Computed values

| crystal | space group | theory | result |
|---|---|---|---|
| tetragonal Hf9Zr5Ge2O32 | P-42m, no. 111 | DFT-r2SCAN | unit cell volume 526.6 Å³; number of formula units Z 1 |
| rhombohedral CaY2Co2Ni7 | R-3m, no. 166 | DFT-r2SCAN | unit cell volume (hexagonal axes, 36 atoms) 515.2 Å³; volume per atom 14.31 Å³ |
| monoclinic C13H12N2O4 | P21, no. 4 | r²SCAN+rVV10 | unit cell volume 561.7 Å³; number of atoms in the cell 62 |
| In2Ga3As3Sb2 | R3m | DFT-PBEsol | unit cell volume (hexagonal axes) 817.5 Å³; number of formula units Z 3 |
| Ba2TlPCl2 | P-6m2 | MACE-MPA-0 (machine-learned potential) | unit cell volume (Z = 1) 216.9 Å³; volume per atom 36.15 Å³ |
| cubic Sc2CuPd | Fm-3m, no. 225 | DFT-HSE06 | unit cell volume (16 atoms) 283.3 Å³; volume per atom 17.71 Å³ |
| tetragonal HfZrSn2O8 | P422, no. 89 | PET-OMat-S (machine-learned potential) | unit cell volume 138.0 Å³; number of atoms in the cell 12; volume per atom 11.50 Å³ |
| K2S | Fm-3m | MACE-MPA-0 (machine-learned potential) | unit cell volume 419.0 Å³; number of atoms in the cell 12 |
| tetragonal Ta4PdCu | P4/mmm, no. 123 | vdW-DF3-opt1 | unit cell volume 96.82 Å³; number of formula units Z 1 |
| ThCr2Si2-type BaRh2As2 | - | PET-OMAD-S (machine-learned potential) | unit cell volume 207.5 Å³; number of formula units Z 2; volume per atom 20.75 Å³ |
| Na3PS4 | I-43m | DFT-r2SCAN | unit cell volume (16 atoms) 339.7 Å³ |
| IrSi | P21/c | DFT-HSE06 | unit cell volume (Z = 4) 108.7 Å³ |
| tetragonal PuCrH8 | P4/nnc, no. 126 | DFT-r2SCAN | unit cell volume (Z = 2) 148.6 Å³ |
| rhombohedral ordered Sn0.2Si0.8C | R3m, no. 160 | PET-OMAD-S+D3(BJ) (machine-learned potential) | unit cell volume (hexagonal axes, 30 atoms) 335.9 Å³ |
| hexagonal YNiSb | P63/mmc, no. 194 | DFT-HSE06 | unit cell volume (Z = 2) 124.9 Å³ |
| tetragonal YCuGa5 | P4/mmm, no. 123 | PET-OMat-S (machine-learned potential) | unit cell volume 129.4 Å³; number of formula units Z 1 |
| hexagonal V5P3 | P63/mcm, no. 193 | DFT-r2SCAN | unit cell volume (16 atoms) 198.7 Å³ |
| cubic Ga7AlP8 | F-43m, no. 216 | DFT-r2SCAN | unit cell volume 1299 Å³; number of formula units Z 4 |
| hexagonal ThCu2 | P6/mmm, no. 191 | DFT-PBEsol | unit cell volume (3 atoms) 55.75 Å³; volume per atom 18.58 Å³ |
| hexagonal FeCo5Ge3 | P63/mcm, no. 193 | DFT-r2SCAN | unit cell volume (Z = 2) 209.5 Å³; volume per atom 11.64 Å³ |
| ThSb | Pm-3m | PBEsol+SOC | unit cell volume 55.16 Å³; number of atoms in the cell 2 |
| Na2InScO4 | P-3m1 | DFT-PBEsol | unit cell volume (Z = 1) 117.2 Å³ |
| monoclinic Ba5Ta4S15 | C2/c, no. 15 | HSEsol | unit cell volume (Z = 4) 2276 Å³; volume per atom 23.71 Å³ |
| Al3GaO6 | Pc | DFT-r2SCAN | unit cell volume 171.4 Å³; number of atoms in the cell 20 |